| compound | space group | method | remark | result |
|---|---|---|---|---|
| Ti | Fm-3m | GGA-PBEsol | - | unit cell volume 66.95 Å³; number of atoms in the cell 4 |
| matlockite-type BaClF | P4/nmm | optB88-vdW | - | volume of the conventional unit cell (Z = 2) 139.3 Å³; volume per atom 23.21 Å³ |
| lithium vanadium disulfide (LiVS2) | R-3m, no. 166 | r²SCAN | - | unit cell volume (hexagonal axes) 190.7 Å³; number of formula units Z 3; volume per atom 15.89 Å³ |
| silver tetracyanoborate (AgBC4N4) | P-43m, no. 215 | GGA-PBEsol | - | conventional cell volume (Z = 1) 184.2 Å³ |
| germanium (Ge) | - | LDA | - | unit-cell volume 174.8 Å³; number of atoms in the cell 8; volume per atom 21.85 Å³ |
| hexagonal close-packed strontium | - | r²SCAN | - | unit-cell volume 114.2 Å³; number of atoms in the cell 2 |
| Hf2PuNa3Te6 | C2/m, no. 12 | r2SCAN+rVV10 | - | cell volume 698.4 Å³; number of formula units Z 2 |
| ScY3La4S8 | R-3m, no. 166 | r²SCAN | - | volume of the conventional unit cell (hexagonal axes, Z = 3) 1094 Å³ |
| Ni8ScP2 | C2/m, no. 12 | r²SCAN | - | cell volume V 255.0 Å³; number of formula units Z 2 |
| monoclinic hafnium oxide | P21/c, no. 14 | r2SCAN0 | - | unit cell volume 136.9 Å³; number of atoms in the cell 12 |
| Ru2PdSi2 | P4/mbm | GGA-PBEsol | - | volume of the unit cell (10 atoms) 131.6 Å³ |
| Co3Ti | R-3m, no. 166 | r²SCAN | doubtful | cell volume (hexagonal axes, Z = 9) 418.3 Å³; volume per atom 11.62 Å³ |
| WCo2Cu | I4/mmm | MACE-MPA-0 (machine-learned potential) | - | cell volume V 96.07 Å³; number of atoms in the cell 8 |
| Ta5Os4Ir7 | P-42m | GGA-PBE | - | unit-cell volume 245.8 Å³; number of atoms in the cell 16 |
| PdK2As2 | Cmcm, no. 63 | r2SCAN+rVV10 | - | volume of the unit cell 548.4 Å³; number of formula units Z 4; volume per atom 27.42 Å³ |
| SrMgZn | P4/nmm | HSE06 | - | unit cell volume (Z = 2) 173.7 Å³ |
| In4GaPAs4 | Imm2 | LDA | - | conventional cell volume 523.1 Å³; number of formula units Z 2 |
| AgB | I4/mmm, no. 139 | r²SCAN | - | unit-cell volume (Z = 4) 114.3 Å³ |
| Zn2InMo | P4/mmm, no. 123 | WC | - | cell volume V (Z = 1) 67.56 Å³ |
| ε-InSe | P-6m2 | MACE-MPA-0+D3(BJ) (machine-learned potential) | - | unit cell volume 241.5 Å³; number of atoms in the cell 8 |
| LaCaCsBr6 | P312, no. 149 | LDA | doubtful: it relaxed to a cell whose proportions differ from the given one's by over 8% | conventional cell volume (Z = 1) 345.7 Å³ |
| VZn3 | P63/mmc | AM05 | - | volume of the unit cell 106.0 Å³; number of atoms in the cell 8 |
| SbS | C2/c, no. 15 | GGA-PBEsol | - | volume of the unit cell 881.9 Å³; number of formula units Z 16 |
| Ti2CoNiPt2Al2 | P-4m2 | r²SCAN | - | cell volume V (8 atoms) 111.4 Å³ |